Calculated properties

Within DFT-r2SCAN, BaBe5P4 (I-4m2) is found to have a volume of the conventional unit cell of 311.2 Å³ and a number of formula units Z of 2.
Li3La2Bi3 (R-3m) was studied in r2SCAN+rVV10, where its volume of the conventional unit cell (hexagonal axes, 24 atoms) equals 654.2 Å³.
PtCOCl2 (I-4m2) was studied in r2SCAN+D4, where its volume of the conventional unit cell (Z = 8) equals 943.2 Å³ and its volume per atom equals 23.58 Å³.
Cu3AuI4 (P-43m) was studied in DFT-r2SCAN, where its volume of the conventional unit cell (8 atoms) equals 230.9 Å³ and its volume per atom equals 28.86 Å³.
MgTaAu6 (P4/mmm) was studied in PET-MAD-S 1.6 (machine-learned potential), where its volume of the conventional unit cell (8 atoms) equals 141.8 Å³.
La4BiSbO4 (Cmmm) was studied in DFT-PBEsol, where its volume of the conventional unit cell equals 450.4 Å³ and its number of formula units Z equals 2.
delafossite AgInO2 (R-3m) was studied in BLYP, where its volume of the conventional unit cell (hexagonal axes, Z = 3) equals 191.6 Å³.
Within DFT-HSE06, AlBiO4 (Cmmm) is found to have a volume of the conventional unit cell (12 atoms) of 132.3 Å³ and a volume per atom of 11.03 Å³.